We ran HSE06 + spin-orbit coupling on electrons in Bi2Ba3Te2S4 in R-3m, #166 and found that its thermoelectric power at 900 K and a carrier density of 1e+18 cm⁻³ is -174 μV K⁻¹, its thermoelectric power at 900 K and a carrier density of 1e+19 cm⁻³ is -200 μV K⁻¹ and its thermoelectric power at 900 K and a carrier density of 1e+20 cm⁻³ is -92 μV K⁻¹.

We ran HSE06 + spin-orbit coupling on holes in strontium magnesium tantalate in P-3m1, #164 and found that its thermoelectric power at 900 K and a carrier density of 1e+18 cm⁻³ is 831 μV K⁻¹, its thermoelectric power at 900 K and a carrier density of 1e+19 cm⁻³ is 632 μV K⁻¹, its thermoelectric power at 900 K and a carrier density of 1e+20 cm⁻³ is 434 μV K⁻¹ and its thermoelectric power at 900 K and a carrier density of 1e+21 cm⁻³ is 236 μV K⁻¹.

We ran HSE06 + spin-orbit coupling on electrons in Ca2TeO5 in C2/c, #15 and found that its thermoelectric power at 900 K and a carrier density of 1e+18 cm⁻³ is -560 μV K⁻¹, its thermoelectric power at 900 K and a carrier density of 1e+19 cm⁻³ is -363 μV K⁻¹, its thermoelectric power at 900 K and a carrier density of 1e+20 cm⁻³ is -178 μV K⁻¹ and its thermoelectric power at 900 K and a carrier density of 1e+21 cm⁻³ is -54 μV K⁻¹.

We ran HSE06 + spin-orbit coupling on holes in stannite HgCu2SiTe4 and found that its thermoelectric power at 900 K and a carrier density of 1e+18 cm⁻³ is 144 μV K⁻¹, its thermoelectric power at 900 K and a carrier density of 1e+19 cm⁻³ is 384 μV K⁻¹, its thermoelectric power at 900 K and a carrier density of 1e+20 cm⁻³ is 212 μV K⁻¹ and its thermoelectric power at 900 K and a carrier density of 1e+21 cm⁻³ is 91 μV K⁻¹.

When electrons in C6H16N2O10Te2V2 in P-1, #2 is calculated with r2SCAN + spin-orbit coupling, the thermoelectric power at 900 K and a carrier density of 1e+18 cm⁻³ is -748 μV K⁻¹, the thermoelectric power at 900 K and a carrier density of 1e+19 cm⁻³ is -549 μV K⁻¹, the thermoelectric power at 900 K and a carrier density of 1e+20 cm⁻³ is -350 μV K⁻¹ and the thermoelectric power at 900 K and a carrier density of 1e+21 cm⁻³ is -146 μV K⁻¹.

We ran r2SCAN + spin-orbit coupling on electrons in Bi2Pt2O7 in Fd-3m (remark: The undoped crystal's own electrons and holes change the coefficient by 10 μV/K or more up to 10¹⁸ per cm³ at 600 K and up to 10²⁰ at 900 K, and the second set's often at heavier doping and lower temperature too. Those values, of which some even have their sign reversed, hang on the gap, and on giving electrons and holes the same relaxation time. r2SCAN usually makes a gap too narrow. HSE06 gives these bands a gap of 1.83 eV) and found that its thermoelectric power at 900 K and a carrier density of 1e+18 cm⁻³ is 188 μV K⁻¹, its thermoelectric power at 900 K and a carrier density of 1e+19 cm⁻³ is -165 μV K⁻¹, its thermoelectric power at 900 K and a carrier density of 1e+20 cm⁻³ is -436 μV K⁻¹ and its thermoelectric power at 900 K and a carrier density of 1e+21 cm⁻³ is -249 μV K⁻¹.

When electrons in GaCdSbSe in R3m, #160 is calculated with HSE06 + spin-orbit coupling, the thermoelectric power at 900 K and a carrier density of 1e+18 cm⁻³ is -325 μV K⁻¹ and the thermoelectric power at 900 K and a carrier density of 1e+19 cm⁻³ is -160 μV K⁻¹.

We ran HSE06 + spin-orbit coupling on holes in AgBiCr2O8 in I-4 (remark: The holes are so heavy that they may hop rather than move in bands, which the calculation assumes) and found that its thermoelectric power at 900 K and a carrier density of 1e+18 cm⁻³ is 853 μV K⁻¹, its thermoelectric power at 900 K and a carrier density of 1e+19 cm⁻³ is 654 μV K⁻¹, its thermoelectric power at 900 K and a carrier density of 1e+20 cm⁻³ is 456 μV K⁻¹ and its thermoelectric power at 900 K and a carrier density of 1e+21 cm⁻³ is 258 μV K⁻¹.

When electrons in Ag3GaP2O8 in C2/m, #12 is calculated with HSE06 + spin-orbit coupling, the thermoelectric power at 900 K and a carrier density of 1e+18 cm⁻³ is -551 μV K⁻¹, the thermoelectric power at 900 K and a carrier density of 1e+19 cm⁻³ is -354 μV K⁻¹ and the thermoelectric power at 900 K and a carrier density of 1e+20 cm⁻³ is -170 μV K⁻¹.

When holes in dicalcium diborate in P2_1/c, #14 is calculated with r2SCAN + spin-orbit coupling, the thermoelectric power at 900 K and a carrier density of 1e+18 cm⁻³ is 772 μV K⁻¹, the thermoelectric power at 900 K and a carrier density of 1e+19 cm⁻³ is 574 μV K⁻¹, the thermoelectric power at 900 K and a carrier density of 1e+20 cm⁻³ is 374 μV K⁻¹ and the thermoelectric power at 900 K and a carrier density of 1e+21 cm⁻³ is 171 μV K⁻¹.

We ran r2SCAN + spin-orbit coupling on electrons in BaCaCr2O8 in P-3m1 and found that its thermoelectric power at 900 K and a carrier density of 1e+18 cm⁻³ is -864 μV K⁻¹, its thermoelectric power at 900 K and a carrier density of 1e+19 cm⁻³ is -666 μV K⁻¹, its thermoelectric power at 900 K and a carrier density of 1e+20 cm⁻³ is -467 μV K⁻¹ and its thermoelectric power at 900 K and a carrier density of 1e+21 cm⁻³ is -269 μV K⁻¹.

When electrons in LuScO3 in Pnma is calculated with r2SCAN + spin-orbit coupling, the thermoelectric power at 900 K and a carrier density of 1e+18 cm⁻³ is -871 μV K⁻¹, the thermoelectric power at 900 K and a carrier density of 1e+19 cm⁻³ is -673 μV K⁻¹, the thermoelectric power at 900 K and a carrier density of 1e+20 cm⁻³ is -475 μV K⁻¹ and the thermoelectric power at 900 K and a carrier density of 1e+21 cm⁻³ is -278 μV K⁻¹.

We ran HSE06 + spin-orbit coupling on holes in In2SrN2 in P6_3/mmc, #194 and found that its thermoelectric power at 900 K and a carrier density of 1e+18 cm⁻³ is 614 μV K⁻¹, its thermoelectric power at 900 K and a carrier density of 1e+19 cm⁻³ is 421 μV K⁻¹ and its thermoelectric power at 900 K and a carrier density of 1e+20 cm⁻³ is 228 μV K⁻¹.

We ran r2SCAN + spin-orbit coupling on holes in Zn2MgAs2 in P-3m1, #164 (remark: The undoped crystal's own electrons and holes change the coefficient by 10 μV/K or more up to 10¹⁹ per cm³ at 600 K and up to 10²⁰ at 900 K, and the second set's often at heavier doping and lower temperature too. Those values, of which some even have their sign reversed, hang on the gap, and on giving electrons and holes the same relaxation time. r2SCAN usually makes a gap too narrow. HSE06 gives these bands a gap of 0.58 eV) and found that its thermoelectric power at 900 K and a carrier density of 1e+18 cm⁻³ is -208 μV K⁻¹, its thermoelectric power at 900 K and a carrier density of 1e+19 cm⁻³ is -21 μV K⁻¹, its thermoelectric power at 900 K and a carrier density of 1e+20 cm⁻³ is 248 μV K⁻¹ and its thermoelectric power at 900 K and a carrier density of 1e+21 cm⁻³ is 113 μV K⁻¹.

We ran r2SCAN + spin-orbit coupling on electrons in Cu2GaAlSe2S2 in C2 and found that its thermoelectric power at 900 K and a carrier density of 1e+18 cm⁻³ is -434 μV K⁻¹, its thermoelectric power at 900 K and a carrier density of 1e+19 cm⁻³ is -245 μV K⁻¹ and its thermoelectric power at 900 K and a carrier density of 1e+20 cm⁻³ is -115 μV K⁻¹.

When holes in Ga3Rh in P4_2/mnm, #136 is calculated with r2SCAN + spin-orbit coupling (remark: The undoped crystal's own electrons and holes change the coefficient by 10 μV/K or more up to 10²¹ per cm³ at 300 K, up to 10²¹ at 600 K and up to 10²¹ at 900 K, and the second set's often at heavier doping and lower temperature too. Those values, of which some even have their sign reversed, hang on the overlap, and on giving electrons and holes the same relaxation time. HSE06 gives these bands no gap), the thermoelectric power at 900 K and a carrier density of 1e+18 cm⁻³ is -11 μV K⁻¹, the thermoelectric power at 900 K and a carrier density of 1e+19 cm⁻³ is -11 μV K⁻¹, the thermoelectric power at 900 K and a carrier density of 1e+20 cm⁻³ is -8 μV K⁻¹ and the thermoelectric power at 900 K and a carrier density of 1e+21 cm⁻³ is 6 μV K⁻¹.

We ran HSE06 + spin-orbit coupling on electrons in tetragonal sodium tetrahydridoborate in P4_2/nmc, #137 and found that its thermoelectric power at 900 K and a carrier density of 1e+18 cm⁻³ is -700 μV K⁻¹, its thermoelectric power at 900 K and a carrier density of 1e+19 cm⁻³ is -503 μV K⁻¹, its thermoelectric power at 900 K and a carrier density of 1e+20 cm⁻³ is -312 μV K⁻¹ and its thermoelectric power at 900 K and a carrier density of 1e+21 cm⁻³ is -151 μV K⁻¹.

When electrons in Bi4V2O11 in Cm is calculated with HSE06 + spin-orbit coupling, the thermoelectric power at 900 K and a carrier density of 1e+18 cm⁻³ is -722 μV K⁻¹, the thermoelectric power at 900 K and a carrier density of 1e+19 cm⁻³ is -524 μV K⁻¹, the thermoelectric power at 900 K and a carrier density of 1e+20 cm⁻³ is -327 μV K⁻¹ and the thermoelectric power at 900 K and a carrier density of 1e+21 cm⁻³ is -144 μV K⁻¹.

When holes in PbZrO4 in I41/a is calculated with r2SCAN + spin-orbit coupling, the thermoelectric power at 900 K and a carrier density of 1e+18 cm⁻³ is 889 μV K⁻¹, the thermoelectric power at 900 K and a carrier density of 1e+19 cm⁻³ is 691 μV K⁻¹, the thermoelectric power at 900 K and a carrier density of 1e+20 cm⁻³ is 493 μV K⁻¹ and the thermoelectric power at 900 K and a carrier density of 1e+21 cm⁻³ is 302 μV K⁻¹.

We ran r2SCAN + spin-orbit coupling on holes in double perovskite TaInSr2O6 and found that its thermoelectric power at 900 K and a carrier density of 1e+18 cm⁻³ is 881 μV K⁻¹, its thermoelectric power at 900 K and a carrier density of 1e+19 cm⁻³ is 683 μV K⁻¹, its thermoelectric power at 900 K and a carrier density of 1e+20 cm⁻³ is 485 μV K⁻¹ and its thermoelectric power at 900 K and a carrier density of 1e+21 cm⁻³ is 288 μV K⁻¹.

We ran HSE06 + spin-orbit coupling on holes in K3LuV2O8 in P-3m1 and found that its thermoelectric power at 900 K and a carrier density of 1e+18 cm⁻³ is 846 μV K⁻¹, its thermoelectric power at 900 K and a carrier density of 1e+19 cm⁻³ is 648 μV K⁻¹, its thermoelectric power at 900 K and a carrier density of 1e+20 cm⁻³ is 450 μV K⁻¹ and its thermoelectric power at 900 K and a carrier density of 1e+21 cm⁻³ is 251 μV K⁻¹.

We ran r2SCAN + spin-orbit coupling on holes in Ag2In2Te3S in C2 (remark: The undoped crystal's own electrons and holes change the coefficient by 10 μV/K or more up to 10¹⁸ per cm³ at 600 K and up to 10¹⁹ at 900 K, and the second set's often at heavier doping and lower temperature too. Those values, of which some even have their sign reversed, hang on the gap, and on giving electrons and holes the same relaxation time. r2SCAN usually makes a gap too narrow. HSE06 gives these bands a gap of 0.94 eV) and found that its thermoelectric power at 900 K and a carrier density of 1e+18 cm⁻³ is -59 μV K⁻¹, its thermoelectric power at 900 K and a carrier density of 1e+19 cm⁻³ is 412 μV K⁻¹, its thermoelectric power at 900 K and a carrier density of 1e+20 cm⁻³ is 262 μV K⁻¹ and its thermoelectric power at 900 K and a carrier density of 1e+21 cm⁻³ is 113 μV K⁻¹.

When electrons in GeSi3 in P-4m2 is calculated with HSE06 + spin-orbit coupling, the thermoelectric power at 900 K and a carrier density of 1e+18 cm⁻³ is -530 μV K⁻¹, the thermoelectric power at 900 K and a carrier density of 1e+19 cm⁻³ is -414 μV K⁻¹, the thermoelectric power at 900 K and a carrier density of 1e+20 cm⁻³ is -237 μV K⁻¹ and the thermoelectric power at 900 K and a carrier density of 1e+21 cm⁻³ is -109 μV K⁻¹.

When electrons in Te2SO7 in Pmn2_1, #31 is calculated with r2SCAN + spin-orbit coupling, the thermoelectric power at 900 K and a carrier density of 1e+18 cm⁻³ is -764 μV K⁻¹, the thermoelectric power at 900 K and a carrier density of 1e+19 cm⁻³ is -566 μV K⁻¹, the thermoelectric power at 900 K and a carrier density of 1e+20 cm⁻³ is -369 μV K⁻¹ and the thermoelectric power at 900 K and a carrier density of 1e+21 cm⁻³ is -177 μV K⁻¹.